Calculated properties

[a model fitted to full electron-phonon transport (PBEsol, on bands fitted to HSE06's)] O3 Se1 Zn4 in I-42m: n-type PF_max (averaged over directions, model fitted to full electron-phonon matrix elements) = 5.8 μW/(cm K²)
[a model fitted to full electron-phonon transport (PBEsol, on bands fitted to HSE06's)] Ag3 F7 Ge1 in Cm: n-type PF_max (averaged over directions, model fitted to full electron-phonon matrix elements) = 1.3 μW/(cm K²)